Within r2SCAN+rVV10, triclinic potassium silver rhenium bromide (KAg<sub>2</sub>ReBr<sub>8</sub>) (P-1) is found to have an electrons per atom (filled shells, Br 4p) of 5.4 and a band centre from the valence band top (filled shells, Br 4p) of -2.52 eV. Within r2SCAN with HSE06 band edges, Ta in an interstitial position (Ta<sub>i</sub>) in cubic gallium arsenide is found to have an emission width at 300 K (hole capture at charge +1) of 0.26 eV. Within HSE12s, tetragonal Y<sub>2</sub>ZnAl intermetallic (P4/mmm) is found to have a volume of 23 Å³ per atom. Within r²SCAN, rhombohedral Zr<sub>2</sub>V<sub>3</sub>Al intermetallic (R-3m) is found to have a quadrupole coupling size (V) of 1.64 MHz, a highest NQR line (V) of 0.349 MHz, a field gradient Vzz (Al) of -1.63 ×10²¹ V/m², a field gradient's asymmetry (Al) of 0.25, a quadrupole coupling size (Al) of 5.78 MHz and a highest NQR line (Al) of 1.71 MHz. Within r2SCAN+U+rVV10, triclinic thallium lead manganese chloride (Tl<sub>2</sub>PbMnCl<sub>6</sub>) (P-1) is found to have a mean Bader charge (Tl) of 0.78 e, a mean Bader charge (Pb) of 1.33 e, a mean Bader charge (Mn) of 1.47 e and a mean Bader charge (Cl) of -0.73 e. Within r2SCAN with HSE06 band edges, a Si-site vacancy (V<sub>Si</sub>) in tetragonal Ca<sub>2</sub>Mg<sub>2</sub>GeSi (P4mm) (in the growth environment that most promotes this defect) (remark: further charges may be stable) is found to have a formation energy with Fermi level in mid gap of 1.43 eV. Within r²SCAN, a (021)-oriented surface of orthorhombic ScNiGa<sub>2</sub> intermetallic (Cmcm) (top layer Sc, then Ga) is found to have a surface energy of 1.6 J/m². rhombohedral Rh<sub>4</sub>As<sub>4</sub>Te<sub>3</sub>Se (R3) was studied in r²SCAN, where its bulk modulus equals 131 GPa.